Task: estimate the r2SCAN meta-GGA result for a (010) slab of InIr [C2/m] (8.9 Å slab).
Answer: surface energy 1.31 J/m2